Computed values

crystal	symmetry	case	functional	remark	result
Ag2MgGeTe4	I-42m	temperature: 900, bands: hse06, doping: 19	Boltzmann transport at a constant relaxation time (r²SCAN's bands fitted to HSE06's, with spin-orbit coupling)	-	S (ne = 10¹⁹ cm⁻³, T = 900 K, constant τ) -334 uV/K; conductivity mass of electrons (n = 10¹⁹ cm⁻³, T = 900 K) 0.38 m_0; n-type complexity factor Nv*K* at 900 K and n = 10¹⁹ cm⁻³ 1.3; n-type PF_max (900 K, τ = 10 fs) 24.3 μW/(cm K²); maximum n-type power factor along the best axis at 900 K (τ = 10 fs) 34.6 μW/(cm K²); peak σS² along the most favorable axis relative to σS² along the least favorable axis at equal n-type doping (900 K) 6.4
O5TeW	#4	-	r²SCAN+rVV10	-	shear modulus 27 GPa; Young's modulus (Y) 65 GPa
Na4Te5U	#87	-	HSE	-	computed direct gap Eg^dir 0.29 eV
Sc2TeSe2	Immm	Te 3d5/2 core level	HSE	-	VBM-referenced binding energy (BE) 568.59 eV
TiCoP	F-43m	-	DFT-LDA	-	electron band mass 0.56 m_0
C8H4N4O2Pb	#20	(111) surface, terminated by H over N and, on the other side, terminated by H over 2 N	r²SCAN+rVV10	-	surface energy averaged over both terminations 0.28 J m⁻²; height of occupied surface states above the valence-band maximum (VBM) 0.43 eV; average of the principal surface stresses (mean of both faces, tension positive) 0.1 N/m
BiPuRb2Se4	#10	-	r²SCAN+rVV10 shifted to the HSE06 gap	-	index of refraction at 589 nm for light polarized perpendicular to the ab-plane 2.45; refractive index na at 589 nm 2.70; index of refraction along b at a wavelength of 589 nm 2.85
Au6Ge5S9	#17	wavelength: 555, thickness: 200	r²SCAN+rVV10	-	lowest plasma energy ħω_p over all polarisations 0.00 eV; principal plasma energy ratio ħω_p,mid/ħω_p,max 0.91; reflectivity at 555 nm 24 %; plasmonic quality factor −ε1/ε2 at 555 nm 0.00; CIE L* 59; a* 11
GeSi2Sn	#115	2/2 superlattice	GFN1-xTB (tight binding)	-	average volume per atom 25.1 Å3/atom
Al2BaSe2Te2	#66	p-type conduction	HSE06+SOC	-	S (600 K, doping 1e+18 cm⁻³) 602 uV/K; S (600 K, doping 1e+19 cm⁻³) 404 uV/K; S (600 K, doping 1e+20 cm⁻³) 214 uV/K; S (600 K, doping 1e+21 cm⁻³) 68 uV/K
As2LaRh	#166	-	r²SCAN	-	plasma energy ħω_p 1.09 eV; root-mean-square Fermi velocity 4.47 ×10⁵ m/s; ρλ 213 ×10⁻¹⁶ Ω m²; minimum plasma energy ħω_p 0.72 eV; maximum plasma frequency 1.24 eV; ρλ product along the best axis 175 ×10⁻¹⁶ Ω m²
Cu4InLa3O8	#166	-	GGA-PBEsol	-	electron band mass 0.46 m_0
Ga3Pd2Rh3	#71	-	r²SCAN	-	colour parameter L* 80; a* coordinate in CIELAB color space 0.00; b* coordinate in CIELAB colour space 7; chroma in the CIE L*a*b* colour space 7
Ba2Fe3O8	#2	absolute temperature 600 K	r²SCAN+U	-	phonon frequency at which cumulative κ_lat reaches 50% of the total 54 cm⁻¹; phonon frequency at which cumulative κ_lat reaches 90% of the total 422 cm⁻¹
AuO5Se2	#15	-	HSE	-	computed bandgap energy 1.86 eV
Al4C2SSe	#82	(110) surface	r²SCAN	-	surface energy 1.53 J m⁻²
AsSbSnZn	#160	absolute temperature 300 K	r²SCAN+rVV10	-	phonon frequency at which cumulative κ_lat reaches 50% of the total 38 cm⁻¹; phonon frequency at which cumulative κ_lat reaches 90% of the total 72 cm⁻¹
Cs2Ni3S4	#194	barium substitutional on cesium, at the allowed chemical potentials that minimize its formation energy	r²SCAN+rVV10 with HSE06 band edges	further charges may be stable	midgap formation energy 1.12 eV
LaV2O6(IO3)	Pbcm	interstitial O	r²SCAN with HSE06 band edges	further charges may be stable	no-phonon line energy for hole trapping by the defect in charge state -2 2.39 eV
Al8Fe3	#15	-	r²SCAN	-	compression modulus 114 GPa
Pb3SnTe4	#221	-	GGA-PBEsol	-	average volume per atom 32.8 Å3/atom
NbNiO6Sr2	#87	-	r²SCAN	-	compression modulus 166 GPa
B4ScTi	#71	-	PBEsol+DMFT	-	highest long-lived on-site d-electron moment in the paramagnetic (PM) phase 0.052 Bohr magnetons; maximum instantaneous local moment of a d shell 1.543 Bohr magnetons; quasiparticle mass enhancement 1/Z 1.063
AuC2Zr4	#63	-	r²SCAN	metallic, and in good metals electrons carry most of the heat	Pugh's ductility index (B/G) 1.83; longitudinal wave speed cL 5.94 km s⁻¹; shear sound velocity 3.34 km s⁻¹; vm 3.71 km s⁻¹; characteristic Debye temperature Θ 432 K; minimal lattice thermal conductivity (k_min) 1.1 W m⁻¹ K⁻¹